With r2SCAN meta-GGA, we obtain for Cu2AgZn8 (C2/m) an ε_2^inter(0.5 eV) of 43, an ε_2^inter(0.75 eV) of 28, an ε_2^inter(1 eV) of 19, an ε_2^inter(1.25 eV) of 32, an ε_2^inter(1.5 eV) of 30 and an ε_2^inter(2 eV) of 20. Calculations on MnAl2Si (P63/mmc) with r2SCAN meta-GGA yield an ε_2^inter(3 eV) of 12 and an ε_2^inter(5 eV) of 24. Calculations on Sr3Al5 (P63/mmc) with r2SCAN meta-GGA yield an ε_2^inter(0.5 eV) of 39, an ε_2^inter(0.75 eV) of 35, an ε_2^inter(1 eV) of 33, an ε_2^inter(1.25 eV) of 31, an ε_2^inter(1.5 eV) of 18 and an ε_2^inter(2 eV) of 21. With r2SCAN meta-GGA, we obtain for SrAgGa2 (Cmcm) an ε_2^inter(3 eV) of 10 and an ε_2^inter(5 eV) of 4.9. Calculations on CaFeSi (P4/nmm) with r2SCAN meta-GGA yield an ε_2^inter(3 eV) of 10 and an ε_2^inter(5 eV) of 6.2. With r2SCAN meta-GGA, we obtain for Rh4Ir3Cu (C2/m) an ε_2^inter(3 eV) of 16 and an ε_2^inter(5 eV) of 4.7. With r2SCAN meta-GGA, we obtain for ZrPd12Bi3 (P4/mmm) an ε_2^inter(3 eV) of 14 and an ε_2^inter(5 eV) of 7.6. Calculations on NpSn3 (Pm-3m) with r2SCAN meta-GGA yield an ε_2^inter(3 eV) of 14 and an ε_2^inter(5 eV) of 8.7. Calculations on ordered ScSe0.25S0.75 (P63/mmc) with r2SCAN meta-GGA yield an ε_2^inter(3 eV) of 2.1 and an ε_2^inter(5 eV) of 5.9. With r2SCAN meta-GGA, we obtain for Sc3Cu8In (P3m1) an ε_2^inter(3 eV) of 11 and an ε_2^inter(5 eV) of 7.2. With r2SCAN meta-GGA, we obtain for RhPd2Al2 (Cmmm) an ε_2^inter(3 eV) of 9.4 and an ε_2^inter(5 eV) of 6.7. Calculations on ScFe2Ge2 (I4/mmm) with r2SCAN meta-GGA yield an ε_2^inter(0.5 eV) of 41, an ε_2^inter(0.75 eV) of 37, an ε_2^inter(1 eV) of 31, an ε_2^inter(1.25 eV) of 25, an ε_2^inter(1.5 eV) of 23 and an ε_2^inter(2 eV) of 17.